Computed values

| formula | space group | theory | result |
|---|---|---|---|
| orthorhombic Mg3Pd2In9 | #71 | r2SCAN meta-GGA | unit-cell volume (28 atoms) 637.3 Å³ |
| Cu3Rh4O8 | R-3m | r2SCAN meta-GGA | unit-cell volume (hexagonal axes, Z = 3) 561.1 Å³ |
| WCu | P4/nmm | r2SCAN meta-GGA | unit-cell volume 56.32 Å³; number of formula units Z 2 |
| tetragonal CdZn2SeTe2 | #119 | DFT (PBEsol) | conventional cell volume (Z = 2) 334.5 Å³ |
| RaLaTi2O6 | Pm-3m | r²SCAN+rVV10 | conventional cell volume 504.4 Å³; number of formula units Z 4; volume per atom 12.61 Å³ |
| TaTi2SiC4 | P3m1 | HSEsol | cell volume V (8 atoms) 99.04 Å³ |
| double perovskite barium magnesium tungstate | #225 | HSEsol | unit cell volume 518.0 Å³; number of formula units Z 4; volume per atom 12.95 Å³ |
| Cd6InSb4I3 | I-4m2 | r²SCAN+rVV10 | unit cell volume (28 atoms) 1024 Å³ |